Calculated properties

When SrAu$_{5}$Al$_{3}$ in Cmcm is calculated with r2SCAN, the minimum Au–Al interatomic distance is 2.47 Å and the minimum Sr–Au interatomic distance is 3.48 Å.

We ran r2SCAN on CaN in C2/m (at 600 K) and found that its single-grain lattice thermal conductivity κ$_{l}$ (a axis, 100 nm grain) is 1.7 W/mK, its b-axis κ$_{ph}$ within one 100 nm crystallite is 3.9 W/mK and its lattice thermal conductivity along the c axis within a single 100 nm grain is 2.7 W/mK.